Calculated properties

Formula  Space group  Case  Functional  Surface energy [J/m^2]
Sc4O(1 1 0) surface  #64  outermost layer half a layer of O, subsurface 2 Sc  r2SCAN meta-GGA  1.4